r2SCAN run on Sc2ZrPt [Cmcm, #63] finished: Vzz at the Sc nucleus = -2.06 ×10²¹ V/m², Sc-site field-gradient asymmetry parameter = 0.02, magnitude of the Sc quadrupole coupling constant = 10.9 MHz, highest pure quadrupole resonance frequency of scandium = 2.35 MHz, Vzz at the Zr nucleus = 8.53 ×10²¹ V/m², Zr-site field-gradient asymmetry parameter = 0.97